Calculated properties

Task: estimate the r2SCAN result for Ca3Ga2GeSi [Imm2, no. 44].
Answer: average volume per atom 24 A^3/atom

Task: estimate the r2SCAN with HSE06 band edges result for F on the O site in Dion–Jacobson layered perovskite Ba2CsO10Ta3 (2h site at (0.5, 0.5, 0.1), under the most favorable growth conditions for the defect) (remark: Its formation energy is below zero at every Fermi level, so either the crystal takes up this defect in bulk, or a competing phase that would limit it isn't listed).
Answer: midgap formation energy -1.81 eV